Calculated properties

Task: estimate the r2SCAN with HSE06 band edges result for Pr incorporated on the Cd sublattice in CdZnO2 (Pna2_1) (remark: further charges may be stable; 4f levels left out).
Answer: E(+/0) - E_VBM 1.58 eV and E_CBM - E(+/0) 0.02 eV

Task: estimate the r2SCAN with HSE06 band edges result for S on As's site in Ti2Ir2BiAs (Pm) (site 1b at 0.12 0.5 0.88) (remark: further charges may be stable).
Answer: E(+/0) - E_VBM 1.24 eV and E_CBM - E(+/0) 0.01 eV

Q: What does DD-RSH-CAM give for Mo incorporated on the vanadium sublattice in scheelite-type yttrium vanadate?
A: The E(+/0) - E_VBM is 3.96 eV and the E_CBM - E(+/0) is 1.75 eV.

Q: What does r2SCAN meta-GGA give for the B-Li pair (B_Ga–Li_Ga) in wurtzite gallium(III) nitride (P6_3mc) (remark: the host may rearrange around B_Ga–Li_Ga(+1))?
A: The E(+/0) - E_VBM is -0.12 eV.

Q: What does HSE06 hybrid DFT give for Er on Ag's site in Ag3AuSeS (I213) (site 12b at 0.86 0 0.25) (remark: further charges may be stable; 4f levels left out)?
A: The E(2+/+) - E_VBM is 0.98 eV, the E_CBM - E(2+/+) is 0.03 eV, the E(+/0) - E_VBM is 1.00 eV and the E_CBM - E(+/0) is 0.00 eV.

Task: estimate the r2SCAN+rVV10 with HSE06 band edges result for Se incorporated on the P sublattice in BaP3 (C2/m) (8j, frac. coords. 0.08 0.27 0.71).
Answer: E(+/0) - E_VBM 0.93 eV, E_CBM - E(+/0) 0.24 eV, E(0/−) - E_VBM 1.01 eV and E_CBM - E(0/−) 0.16 eV

Q: What does HSE06 hybrid DFT give for As on Si's site next to interstitial H in alpha-quartz SiO2 (P3221) (remark: As_Si–H_i(+2) is lower with its parts further apart)?
A: The E(2+/0) - E_VBM is 2.05 eV and the E_CBM - E(2+/0) is 5.74 eV.

Task: estimate the r2SCAN+rVV10 with HSE06 band edges result for As incorporated on the S sublattice in HfS3 (hafnium trisulphide) (P2_1/m) (Wyckoff 2e, x = 0.03, y = 0.25, z = 0.83).
Answer: E(0/−) - E_VBM 1.32 eV and E_CBM - E(0/−) 0.65 eV